Computed values

1. PtBaGe2 (space group Cmcm, #63): r²SCAN ρλ figure of merit along the worst transport axis 49.8 ×10⁻¹⁶ Ω m²